First-principles data

According to PET-OMAD, Reuss's bound at 300 K (on a structure that the potential relaxed and DFT didn't), Zr<sub>2</sub>TaCN<sub>2</sub> (I4/mmm, tetragonal) has a Reuss bulk modulus at 300 K by a learned potential of 235 GPa.
At the HSE level, In<sub>2</sub>Se<sub>2</sub>S (R-3m, rhombohedral) shows a computed band gap of 0.9 eV.
According to revPBE, Y<sub>2</sub>MgB<sub>6</sub> (R-3m, rhombohedral) (remark: doubtful: it includes the strain energy of another functional's geometry) has a formation energy of -0.4 eV per atom.
At the r2SCAN+rVV10 level, Na<sub>2</sub>ZnNCl (P4/mmm, tetragonal) shows a net magnetic moment of 0.0 μB per atom.
At the r²SCAN level, Tl<sub>3</sub>MnFeS<sub>4</sub> (C2, monoclinic) shows a density of 6.12 g/cm³, an energy above competing phases of 0 meV/atom and a cohesive energy of 3.54 eV/atom.
As measured, Ag3SbS3 (R3c) has a density of 5.85 g/cm³. According to r2SCAN+rVV10, Ag<sub>3</sub>SbS<sub>3</sub> (R3, rhombohedral) has a density of 5.44 g/cm³ and a cohesive energy of 3.08 eV/atom.
At the r²SCAN level, CaFe2As2 (I4/mmm) shows a formation energy of -0.6 eV per atom.
At the HSE (32% exact exchange) with Kumagai-Oba charge correction level, Sn in Al39Ga9N48 at +1.5% strain shows a (+/−) depth of 0.678 eV, a correlation energy U of -0.207 eV and an optical ionisation energy of 2.06 eV.
According to LDA, PtRhCu<sub>2</sub> (I-4m2, tetragonal) has a net magnetic moment of 0.0 μB per atom.
According to HSE, LuOF (R-3m, rhombohedral) has a formation energy of -4.0 eV per atom.
According to GGA-PBEsol, LuInGa2O6 (P-3m1) has a lowest optical phonon at the zone centre (negative if imaginary) of 77.93 cm⁻¹, a mean electronic relative permittivity of 4.363, a long-wavelength refractive index (mean over directions) of 2.089 and a birefringence (extraordinary less ordinary index) of -0.005.
According to r²SCAN, the Sr<sub>2</sub>Pd<sub>2</sub>Cd (010) surface (Immm, orthorhombic) has a work function of 2.9 eV.
According to a calculation of effective masses (r2SCAN on HSE06+D3's structure, without spin-orbit coupling), Bi<sub>2</sub>S<sub>2</sub>IBr (Pmm2, orthorhombic) has a mean hole mass of 0.73 mₑ, a density-of-states mass of the electrons of 0.87 mₑ, an electron mass in the lightest direction of 0.08 mₑ, an electron mass in the heaviest direction of 1.83 mₑ, an electrons' distance to the next band at their edge of 0.01 eV and a density-of-states mass of the holes of 1.76 mₑ.
At the GGA-PBEsol level, ZnSe (+2.25% biaxial strain in the (001) plane, other dimensions held) shows a mean distance to the nearest neighbour of 2.475 Å, a shortest distance from Se to its first shell of neighbours of 2.475 Å and a longest distance from Se to its first shell of neighbours of 2.475 Å.
According to r2SCAN+rVV10, Al<sub>2</sub>TeO<sub>6</sub> (P312, trigonal) has a formation energy of -2.3 eV per atom.
At the r²SCAN level, B2 ZrRu (at 4 GPa) shows a resistivity at 300 K of 6 μΩ cm.